compound & space group & method & refractive index at 589 nm (E ⊥ c) & refractive index nc at 589 nm \\
\hline
Ge(SO4)2 & No. 146 & r2SCAN shifted to the HSE06 gap & 1.69 & 1.67 \\